Calculated properties

With r2SCAN, we obtain for the (10-11) surface of La8Ti8Sb7AsO48 (P312, trigonal) a surface energy of 0.95 J/m2.

With r2SCAN, we obtain for the (110) surface of RuBe2Zn (P4/mmm, tetragonal) a surface energy of 2.00 J/m2.

With r2SCAN, we obtain for the (11-2) surface of Ni5Ge (C2/m, monoclinic) (Ni5Ge termination above Ni5Ge) a surface energy of 1.82 J/m2.

With r2SCAN, we obtain for the (001) surface of AgIn3P2Se2 (P-4m2, tetragonal) a surface energy of 0.22 J/m2.

Calculations on the (011) surface of BaIn4Se7 (Pmn21) with r²SCAN+rVV10 (remark: perhaps lowered by a distortion) yield a surface energy of 0.55 J/m2.

Calculations on the (40-1) surface of TiNb2 (P21/m, monoclinic) with r²SCAN+rVV10 yield a surface energy of 2.45 J/m2.

Calculations on the (110) surface of PbS2 (I4/mcm) with r2SCAN yield a surface energy of 0.31 J/m2.

Calculations on the (110) surface of TiTaNbRh (P4mm) (4.5 Å film) with r2SCAN yield a surface energy of 2.30 J/m2.

With r²SCAN+rVV10, we obtain for the (100) surface of CaGa2O4 (P21) (remark: perhaps lowered by a distortion) a surface energy of 1.47 J/m2.

With r2SCAN, we obtain for the (011) surface of SmGdCrNiSi4 (Pmmn, orthorhombic) a surface energy of 1.50 J/m2.

With r2SCAN, we obtain for the (321) surface of Ta3NbTc4 (Im-3m, cubic) a surface energy of 3.38 J/m2.

With r²SCAN+rVV10, we obtain for the (102) surface of zirconium trisulfide (ZrS3) (P21/m, monoclinic) (S termination above S, Zr, S, S, S and S) a surface energy of 0.40 J/m2.

With r²SCAN+rVV10, we obtain for the (110) surface of KCaNb2O6 (Cmmm, orthorhombic) a surface energy of 1.28 J/m2.

Calculations on the (010) surface of LuCuO3 (Cmc21, orthorhombic) with r²SCAN+U yield a surface energy of 0.90 J/m2.

With r²SCAN+rVV10, we obtain for the (-111) surface of Sr4Mg2WTeO12 (P-1, triclinic) a surface energy of 1.57 J/m2.

With r²SCAN+rVV10, we obtain for the (001) surface of Cu2ZnGeTeS3 (Cm, monoclinic) (remark: may be polar) a surface energy of 1.02 J/m2.

Calculations on the (100) surface of ScIn2AlN4 (I-4, tetragonal) (9.6 Å film) with r2SCAN yield a surface energy of 2.98 J/m2.

With r2SCAN, we obtain for the (21-31) surface of HoMgCd (P-62m, hexagonal) a surface energy of 1.12 J/m2.

Calculations on the (001) surface of YBi2O4Cl (P4/mmm, tetragonal) with r2SCAN yield a surface energy of 0.38 J/m2.

With HSE06, we obtain for the (100) surface of In2AlN3 (I-4m2, tetragonal) (8.4 Å film) a surface energy of 1.68 J/m2.

Calculations on the (11-20) surface of Fe3CoGa (R-3m, rhombohedral) with r2SCAN yield a surface energy of 2.15 J/m2.

With PET-OMat-S (machine-learned potential), we obtain for the (101) surface of MnAl (P4/mmm) (8.5 Å film) a surface energy of 1.66 J/m2.

Calculations on the (110) surface of zircon-type hafnium silicate with r2SCAN yield a surface energy of 1.51 J/m2.

Calculations on the (100) surface of SrAuP (Immm, orthorhombic) (8.6 Å film) with r2SCAN yield a surface energy of 0.91 J/m2.